First-principles data

formula  space group  functional  result
WMoSe₃S  P6̄m2, no. 187  r²SCAN and r²SCAN+rVV10  electronic permittivity 12.1; ionic permittivity 0.20; refractive index 3.47; birefringence 1.363; reflectance below the gap 0.306; electronic polarisability 22.5 Å³ per formula unit
Fr2KTaPo4  I-42m  r²SCAN+rVV10  nearest neighbours (Ta–Po) 2.71 Å; nearest neighbours (K–Po) 3.49 Å; nearest neighbours (Fr–Po) 3.85 Å